DFT results

Q: What does r²SCAN+rVV10 give for tetragonal PmBiO₂Br₂ in #99?
A: The conventional cell volume (Z = 1) is 122.4 Å³.

Task: estimate the DFT (PBEsol) result for monoclinic HfVO₄ in #14.
Answer: unit cell volume 132.3 Å³ and number of formula units Z 2

Task: estimate the r²SCAN+rVV10 result for hexagonal La₃MnGaSe₇ in #173.
Answer: unit cell volume (Z = 2) 614.2 Å³

Task: estimate the DFT (PBEsol) result for perovskite yttrium scandate.
Answer: unit cell volume (20 atoms) 241.8 Å³ and volume per atom 12.09 Å³

Task: estimate the r²SCAN+rVV10 result for trigonal LaCu₂P₂ in #164.
Answer: unit cell volume (5 atoms) 91.08 Å³

Task: estimate the r²SCAN+rVV10 result for rhombohedral CsTlSc₂Br₈ in #148.
Answer: volume of the conventional unit cell (hexagonal axes, Z = 3) 1338 Å³

Q: What does DFT (PBEsol) give for orthorhombic CaMgSi (calcium magnesium silicide) in #62?
A: The unit-cell volume is 267.6 Å³ and the number of atoms in the cell is 12.

Q: What does SevenNet-l3i5 (machine-learned potential) give for trigonal LiInS₂ (lithium thioindate) in #156?
A: The cell volume is 287.6 Å³ and the number of atoms in the cell is 12.